trigonal As2 Mg1 O6 (P-31m), electrons in the conduction band
functional: HSE06 with spin–orbit coupling
(PF/τ)_max (300 K): 2.6 ×10¹⁰ W/(m K² s)
(PF/τ)_max (600 K): 7.1 ×10¹⁰ W/(m K² s)
(PF/τ)_max (900 K): 13 ×10¹⁰ W/(m K² s)

Bi3AlO6 (Cmc21), holes
functional: HSE06 with spin–orbit coupling
(PF/τ)_max (300 K): 16 ×10¹⁰ W/(m K² s)
(PF/τ)_max (600 K): 26 ×10¹⁰ W/(m K² s)
(PF/τ)_max (900 K): 29 ×10¹⁰ W/(m K² s)

orthorhombic Au2 Cs2 S4 Sn1 (Fddd), electrons in the conduction band
functional: r²SCAN with spin–orbit coupling
(PF/τ)_max (300 K): 5.3 ×10¹⁰ W/(m K² s)
(PF/τ)_max (600 K): 10 ×10¹⁰ W/(m K² s)
(PF/τ)_max (900 K): 15 ×10¹⁰ W/(m K² s)

LaGeS3 (P21/c), electrons
functional: r²SCAN with spin–orbit coupling
(PF/τ)_max (300 K): 7.2 ×10¹⁰ W/(m K² s)
(PF/τ)_max (600 K): 12 ×10¹⁰ W/(m K² s)
(PF/τ)_max (900 K): 12 ×10¹⁰ W/(m K² s)

orthorhombic Bi2 Cu1 S5 Sc1 (Cmc21), hole carriers
functional: r²SCAN with spin–orbit coupling
remark: The undoped crystal's own electrons and holes change the coefficient by 10 μV/K or more up to 10¹⁸ per cm³ at 600 K and up to 10¹⁹ at 900 K, and the second set's often at heavier doping and lower temperature too. Those values, of which some even have their sign reversed, hang on the gap, and on giving electrons and holes the same relaxation time. r2SCAN usually makes a gap too narrow
(PF/τ)_max (300 K): 7.0 ×10¹⁰ W/(m K² s)
(PF/τ)_max (600 K): 13 ×10¹⁰ W/(m K² s)
(PF/τ)_max (900 K): 22 ×10¹⁰ W/(m K² s)

orthorhombic Mg2 N4 Sr1 W1 (Pmn21), electrons in the conduction band
functional: r²SCAN with spin–orbit coupling
(PF/τ)_max (300 K): 4.4 ×10¹⁰ W/(m K² s)
(PF/τ)_max (600 K): 11 ×10¹⁰ W/(m K² s)
(PF/τ)_max (900 K): 19 ×10¹⁰ W/(m K² s)

Ca4SnS5 (I4), electrons
functional: r²SCAN with spin–orbit coupling
(S²σ/τ)_max at room temperature subject to abs(S) ≥ 100 μV/K: 11 ×10¹⁰ W/(m K² s)

AgZnInTe3 (Cm), holes
functional: HSE06 with spin–orbit coupling
(S²σ/τ)_max at room temperature subject to abs(S) ≥ 100 μV/K: 5.1 ×10¹⁰ W/(m K² s)

rhombohedral Na1 S2 Tm1 (R-3m), electrons in the conduction band
functional: r²SCAN with spin–orbit coupling
(PF/τ)_max (300 K): 13 ×10¹⁰ W/(m K² s)
(PF/τ)_max (600 K): 35 ×10¹⁰ W/(m K² s)
(PF/τ)_max (900 K): 64 ×10¹⁰ W/(m K² s)

hexagonal Ag1 La3 S7 Si1 (P63), hole carriers
functional: r²SCAN with spin–orbit coupling
(PF/τ)_max (300 K): 7.1 ×10¹⁰ W/(m K² s)
(PF/τ)_max (600 K): 10 ×10¹⁰ W/(m K² s)
(PF/τ)_max (900 K): 12 ×10¹⁰ W/(m K² s)

tetragonal As1 Bi1 O1 Sr4 (I4mm), hole carriers
functional: HSE06 with spin–orbit coupling
(PF/τ)_max (300 K): 5.5 ×10¹⁰ W/(m K² s)
(PF/τ)_max (600 K): 10 ×10¹⁰ W/(m K² s)
(PF/τ)_max (900 K): 16 ×10¹⁰ W/(m K² s)

CaZnSbF (P4/nmm), electrons
functional: HSE06 with spin–orbit coupling
(S²σ/τ)_max at T = 600 K subject to abs(S) ≥ 100 μV/K: 11 ×10¹⁰ W/(m K² s)
(S²σ/τ)_max at T = 900 K subject to abs(S) ≥ 100 μV/K: 17 ×10¹⁰ W/(m K² s)

orthorhombic As1 Be1 P1 Sn1 (I212121), electrons in the conduction band
functional: HSE06 with spin–orbit coupling
(PF/τ)_max (300 K): 9.8 ×10¹⁰ W/(m K² s)
(PF/τ)_max (600 K): 40 ×10¹⁰ W/(m K² s)
(PF/τ)_max (900 K): 85 ×10¹⁰ W/(m K² s)